Computed values

* La2RhGe [Amm2]: DFT (r2SCAN) number of 5d electrons per lanthanum atom in filled states 2.1, mean energy of the filled lanthanum 5d states measured from the Fermi level -1.92 eV, number of 4f electrons per lanthanum atom in filled states 0.2, mean energy of the filled lanthanum 4f states measured from the Fermi level -1.47 eV, number of 4d electrons per rhodium atom in filled states 8.3, mean energy of the filled rhodium 4d states measured from the Fermi level -2.31 eV
* Ra2AcBiO6 [R-3, #148]: DFT (r2SCAN) number of 6s electrons per bismuth atom in filled states 1.0, occupied Bi 6s band center relative to the valence band maximum -7.85 eV, number of 6p electrons per bismuth atom in filled states 1.2, occupied Bi 6p band center relative to the valence band maximum -3.29 eV, number of 6d electrons per actinium atom in filled states 1.3, occupied Ac 6d band center relative to the valence band maximum -2.19 eV